compound; space group; case; functional; remark; result
indium aluminum antimonide In4Al3Sb7; No. 8; point defect V_Al^{×} (site 3 of 3), 42-atom cell; HSE; -; computed gap between filled and empty levels 0.000 eV
calcium vanadium oxide CaV2O5; No. 59; point defect Se_V, 1 in 8; DD-RSH-CAM; -; "computed gap between filled and empty levels 3.778 eV; net spin moment of the cell 1 μB; largest spin moment on one atom 0.835 μB"
YTlGeBr6; P312; neutral Tl interstitial, 27-atom cell; HISS; doubtful; computed gap between filled and empty levels 0.567 eV
zinc metasilicate (ZnSiO3); No. 160; point defect N_O (site 1 of 3), 8.33% N; WC; -; computed gap between filled and empty levels 0.538 eV
cesium sodium arsenide Cs3Na3As2; No. 166; point defect Si_As, 1 in 8; r2SCAN+D4; doubtful: the cell's symmetry or starting geometry may have kept it from a lower structure; computed gap between filled and empty levels 0.000 eV
chalcopyrite cadmium silicon arsenide; -; point defect Bi_Cd, 25% Bi; HSE; -; computed gap between filled and empty levels 0.000 eV
Al1 As5 B2 Ga2; No. 8; point defect C_B (site 1 of 2), 1 in 12; GGA-PBEsol; -; computed gap between filled and empty levels 0.000 eV
Cs-Na-Bi compound CsNa5Bi2; No. 156; -; HSE; -; computed gap between filled and empty levels 0.196 eV
HgP2; P63/mmc; Ag substituting for Hg, 12.5% Ag; GGA-PBEsol; -; computed gap between filled and empty levels 0.000 eV
4H-germanium; -; point defect Li_Ge (site 2 of 2), 12.5% Li; HSE; -; computed gap between filled and empty levels 0.000 eV